Simulation summary

We ran r²SCAN on hexagonal Ce₃AgSiS₇ (space group P6₃) and found that its largest spin moment within a sphere is 0.99 μB, its mean spin splitting in the top 1 eV of filled states is 0.001 eV and its mean spin splitting in the bottom 1 eV of empty states is 0.004 eV.